Within r²SCAN, Ti4PdCu in P4/mmm is found to have a states at the Fermi level per eV per atom of its element (Ti 3d) of 0.40, a states at the Fermi level per eV per atom of its element (Pd 4d) of 0.19 and a states at the Fermi level per eV per atom of its element (Cu 3d) of 0.050. BaLaNiSe3 in Cmcm was studied in r²SCAN (remark: With all its spins parallel, the crystal lies 43 meV per spin above this order in r2SCAN+rVV10, which is far more than in the model. So its spins don't follow the model, and none of these values can be relied on), where its Neel temperature equals 9.4 K, its mean field temperature equals 30 K, its magnon bandwidth equals 21 meV and its fastest magnon speed equals 6.9 km/s.